DFT-PBE predicts that Ti3Co (Pm-3m, no. 221) has a unit cell volume (Z = 1) of 60.76 Å³ and a volume per atom of 15.19 Å³.